Simulation summary

crystal, symmetry, functional, result
TiCr5Ga2, P-4m2, DFT (r2SCAN), cell volume (Z = 1) 99.12 Å³
BaMnSb2, I4/mmm, MACE-MPA-0 (machine-learned potential), cell volume 492.4 Å³; number of formula units Z 4; volume per atom 30.77 Å³
Er3Ni2Bi3, Imm2, DFT (r2SCAN), cell volume (16 atoms) 385.8 Å³; volume per atom 24.11 Å³
magnesiochromite (magnesium chromite), -, PBE0, cell volume (Z = 8) 576.8 Å³; volume per atom 10.30 Å³
Ni5GeAs2, Immm, r²SCAN+rVV10, cell volume 199.8 Å³; number of formula units Z 2
La2NiCd4Ge2, I4/mmm, MACE-MPA-0 (machine-learned potential), cell volume (18 atoms) 435.1 Å³; volume per atom 24.17 Å³
Ga3PAs2, Pmn2_1, GFN1-xTB (tight binding), cell volume 282.1 Å³; number of formula units Z 2
NbV2C, Cmcm, DFT (r2SCAN), cell volume 189.5 Å³; number of atoms in the cell 16
TiZr3S6Se2, R-3m, MACE-MPA-0+D3(BJ) (machine-learned potential), cell volume (hexagonal axes) 806.1 Å³; number of formula units Z 3
Ca3SnPb2Te6, C2/m, DFT (r2SCAN), cell volume 801.6 Å³; number of atoms in the cell 24
CuNiSn4, R-3m, DFT (LDA), "cell volume (hexagonal axes, Z = 3) 362.2 Å³; volume per atom 20.12 Å³"
Ca3Ga3Ge2NbO14, P321, hybrid DFT (HSE06), cell volume (Z = 1) 292.3 Å³
KAlF4, P4/mbm, DFT (r2SCAN), cell volume 155.5 Å³; number of atoms in the cell 12; volume per atom 12.96 Å³
BaPd2PAs, P4mm, rVV10, cell volume 111.0 Å³; number of formula units Z 1
WSI, F-43m, DFT (r2SCAN), cell volume 1138 Å³; number of formula units Z 16
InGaO3, Cmc2_1, rVV10, cell volume (Z = 4) 258.9 Å³
ScTa4C3F, P-3m1, r²SCAN+D4, cell volume 231.8 Å³; number of formula units Z 2
Ti3NbS8, P-3m1, DFT (LDA), cell volume (12 atoms) 210.4 Å³; volume per atom 17.53 Å³
NiCuAl, P3m1, DFT (PBEsol), cell volume 36.06 Å³; number of atoms in the cell 3
SrCu4As2, R-3m, DFT (LDA), "cell volume (hexagonal axes, 21 atoms) 335.5 Å³; volume per atom 15.97 Å³"
BaZrF6, Cmme, r²SCAN+rVV10, cell volume 468.5 Å³; number of formula units Z 4
Ta3CN2, P6_3/mmc, MACE-MPA-0 (machine-learned potential), cell volume (12 atoms) 131.6 Å³
CsKCl2, R-3m, DFT (PBE), "cell volume (hexagonal axes, 12 atoms) 454.7 Å³"
V2Mn4Al3, P-3m1, DFT (r2SCAN), cell volume (Z = 1) 125.5 Å³